PET-OMAD-S+D3(BJ) (machine-learned potential) predicts that orthorhombic Ge1 O4 Si1 in Cmmm has a volume of the unit cell of 102.1 Å³, a number of formula units Z of 2 and a volume per atom of 8.507 Å³.